{"formula": "SmAuGe", "sg": "Cmc2_1", "xc": "SevenNet-0 (machine-learned potential)", "cell volume V (12 atoms) [Å³]": 267.9}
{"formula": "NiAuAg6In4", "sg": "Cm", "xc": "r²SCAN", "unit cell volume (Z = 2) [Å³]": 438.0, "volume per atom [Å³]": 18.25}
{"formula": "Mo3SiGe5", "sg": "C2", "xc": "r²SCAN", "conventional cell volume [Å³]": 265.3, "number of formula units Z": 2}
{"formula": "iron diselenide (FeSe2)", "sg": "Cmce", "xc": "r²SCAN+rVV10", "cell volume V (Z = 4) [Å³]": 238.0, "volume per atom [Å³]": 19.83}